Compound & Method & Result \\
\hline
fcc Rh(100)/orthorhombic PdS2(001) stack & r2SCAN+rVV10 & shortest film–substrate distance 2.18 Å; dipole potential step across the interface 0.38 eV \\
cubic PbSe(110)/cubic C(110) stack & r2SCAN+rVV10 & shortest film–substrate distance 2.05 Å \\